Calculated properties

Formula & Space group & Functional & Result \\
\hline
Hg2SiP2S & I-4m2 & r2SCAN meta-GGA & unit cell volume 272.0 Å³; number of atoms in the cell 12 \\
Cr2B & I4/mcm & DFT-LDA & unit cell volume (Z = 4) 107.3 Å³ \\
niobium & - & r2SCAN meta-GGA & unit cell volume (2 atoms) 36.05 Å³; volume per atom 18.03 Å³ \\
tetragonal Co3Ru3NbTa & P4mm & GGA-PBEsol & unit cell volume 103.6 Å³; number of atoms in the cell 8 \\